DFT results

We ran PET-MAD-S 1.6 (machine-learned potential) on YRu4P2 (yttrium ruthenium phosphide) (P42/mnm) and found that its unit cell volume (14 atoms) is 209.4 Å³. When Cd3Pb5O8 (cadmium lead oxide) (Imm2) is calculated with vdW-DF-C09 (remark: doubtful: it relaxed to a cell whose proportions differ from the given one's by over 8%), the unit cell volume (Z = 2) is 578.4 Å³. When normal spinel SnMg2O4 (Fd-3m) is calculated with HSE06, the volume of the conventional unit cell (Z = 8) is 628.3 Å³ and the volume per atom is 11.22 Å³. We ran r2SCAN on intermetallic LaMg5Ag2 (Immm) and found that its unit cell volume is 377.1 Å³, its number of formula units Z is 2 and its volume per atom is 23.57 Å³. When suredaite (SnPbS3) is calculated with PBE, the conventional cell volume (20 atoms) is 503.3 Å³. When ordered Sn0.4Ge0.6S0.2Te0.5Se0.3 (Pm) is calculated with optB86b-vdW, the unit cell volume is 534.9 Å³, the number of atoms in the cell is 20 and the volume per atom is 26.75 Å³. When intermetallic BaPt3Cu2 (P6/mmm) is calculated with r2SCAN, the conventional cell volume is 108.2 Å³ and the number of atoms in the cell is 6. We ran HISS on intermetallic MnPt4Zn3 (Pmmm) and found that its volume of the unit cell (Z = 1) is 115.4 Å³. We ran WC on intermetallic CuAg3 (Pm-3m) and found that its cell volume (4 atoms) is 62.32 Å³. When Al4NPAs2 (Cm) is calculated with PBE, the unit cell volume (Z = 2) is 302.6 Å³. When alpha-Zr5Si4 is calculated with r2SCAN, the cell volume (Z = 4) is 666.0 Å³ and the volume per atom is 18.50 Å³. When Sr2Ag3AlGe4 (strontium silver aluminum germanide) (P-4m2) is calculated with r2SCAN, the unit cell volume is 214.4 Å³, the number of atoms in the cell is 10 and the volume per atom is 21.44 Å³. We ran BLYP on ZnSnO2 (zinc tin oxide) (Pm) and found that its cell volume V (Z = 1) is 65.39 Å³. When intermetallic Y2MnCu3Ga4 (P-4m2) is calculated with r2SCAN, the unit cell volume is 171.9 Å³ and the number of formula units Z is 1. When Na5SbS4 (Cmc21) is calculated with r2SCAN, the volume of the conventional unit cell (Z = 4) is 1035 Å³. When cubic SnBaO3 (Pm-3m) is calculated with MS2, the cell volume V is 70.45 Å³ and the number of atoms in the cell is 5.